GGA-PBEsol predicts that monoclinic LiMnO₂ (remark: not the ground state) has a lowest Γ-point phonon frequency excluding acoustic modes (imaginary reported as negative) of 122.8 1/cm. HSE predicts that RhPdZnAl [P4mm, tetragonal] (ε_[110] = +1.5%, uniaxial) has a lowest Γ-point phonon frequency excluding acoustic modes (imaginary reported as negative) of 116.4 1/cm. HSE gives NaSbW2O8 [I-4] a lowest Γ-point phonon frequency excluding acoustic modes (imaginary reported as negative) of -128.8 1/cm. PET-OMat-S (machine-learned potential) predicts that FePtNi [I4mm] (+2.4% biaxial strain in the (110) plane, other dimensions held) has a lowest Γ-point phonon frequency excluding acoustic modes (imaginary reported as negative) of 105.3 1/cm. r²SCAN predicts that ordered Cd₀.₈Mg₀.₂S [I-4m2, tetragonal] has a lowest Γ-point phonon frequency excluding acoustic modes (imaginary reported as negative) of 43.17 1/cm. GGA-PBEsol predicts that In₂AlGaTe₆ [P1, triclinic] has a lowest Γ-point phonon frequency excluding acoustic modes (imaginary reported as negative) of 29.40 1/cm. GGA-PBEsol predicts that SrIrCuZn [R3m, rhombohedral] has a lowest Γ-point phonon frequency excluding acoustic modes (imaginary reported as negative) of 63.92 1/cm. GGA-PBEsol predicts that BaCa2S3 [Immm] has a lowest Γ-point phonon frequency excluding acoustic modes (imaginary reported as negative) of -64.18 1/cm. r²SCAN predicts that ordered Ba₂Zn₀.₅Cd₀.₅ [Cmmm, orthorhombic] ((001) plane strained biaxially by -1.5%) has a lowest Γ-point phonon frequency excluding acoustic modes (imaginary reported as negative) of 41.27 1/cm. CHGNet 0.3.0 (machine-learned potential) gives magnetite (Fe3O4) [Fd-3m] (at 10 GPa) a lowest Γ-point phonon frequency excluding acoustic modes (imaginary reported as negative) of -828.6 1/cm. r²SCAN gives CsAlF₄ [P4/mmm, tetragonal] (constrained to the RbAlF₄ lattice) a lowest Γ-point phonon frequency excluding acoustic modes (imaginary reported as negative) of 104.1 1/cm. r²SCAN gives In₄P₃Bi [P-43m, cubic] a lowest Γ-point phonon frequency excluding acoustic modes (imaginary reported as negative) of 47.12 1/cm. optB88-vdW gives Mo₂IrRh [P4/mmm, tetragonal] a lowest Γ-point phonon frequency excluding acoustic modes (imaginary reported as negative) of 106.0 1/cm. PET-MAD-S 1.6 (machine-learned potential) gives ScHf2N [Cmmm] a lowest Γ-point phonon frequency excluding acoustic modes (imaginary reported as negative) of 108.4 1/cm. GGA-PBEsol gives TiAg₂Al [Fm-3m, cubic] a lowest Γ-point phonon frequency excluding acoustic modes (imaginary reported as negative) of 114.1 1/cm. PET-OMAD-S+D3(BJ) (machine-learned potential) gives C₄₀H₆₀N₂O₆ [P-1, triclinic] (at a pressure of 2 GPa) a lowest Γ-point phonon frequency excluding acoustic modes (imaginary reported as negative) of 55.69 1/cm. HSE predicts that Ni₂Al [I4/mcm, tetragonal] (at a pressure of 8 GPa) has a lowest Γ-point phonon frequency excluding acoustic modes (imaginary reported as negative) of -47.57 1/cm. PET-OMat-S (machine-learned potential) gives Sr₂PtAu [Amm2, orthorhombic] a lowest Γ-point phonon frequency excluding acoustic modes (imaginary reported as negative) of 59.82 1/cm. PET-OMAD-S+D3(BJ) (machine-learned potential) gives wurtzite GaAs (+3% biaxial strain in (11-20), no Poisson relaxation) a lowest Γ-point phonon frequency excluding acoustic modes (imaginary reported as negative) of 57.07 1/cm. PET-MAD-S 1.6+D3(BJ) (machine-learned potential) gives NaLi2AlF6 [R-3] a lowest Γ-point phonon frequency excluding acoustic modes (imaginary reported as negative) of 138.1 1/cm. GGA-PBEsol gives LiGaCl₄ [I-4, tetragonal] a lowest Γ-point phonon frequency excluding acoustic modes (imaginary reported as negative) of 51.20 1/cm. r²SCAN gives GeSi₃C₃Sn [Amm2, orthorhombic] a lowest Γ-point phonon frequency excluding acoustic modes (imaginary reported as negative) of 99.42 1/cm. GGA-PBEsol predicts that Ta4V3 [P6/mmm] has a lowest Γ-point phonon frequency excluding acoustic modes (imaginary reported as negative) of 105.0 1/cm, a basal-plane ρ_e-ph at room temperature of 58.71 μΩ cm, an e-ph resistivity at room temperature (I ∥ c) of 72.87 μΩ cm, an electron-phonon interaction constant lambda of 0.681 and an electron mean free path at room temperature of 1.794 nm. GGA-PBEsol predicts that Ti₃VC₂Sb₂ [P3m1, trigonal] has a lowest Γ-point phonon frequency excluding acoustic modes (imaginary reported as negative) of 84.43 1/cm, a basal-plane ρ_e-ph at room temperature of 15.69 μΩ cm, an e-ph resistivity at room temperature (I ∥ c) of 45.46 μΩ cm, an electron-phonon interaction constant lambda of 0.334 and an electron mean free path at room temperature of 6.875 nm.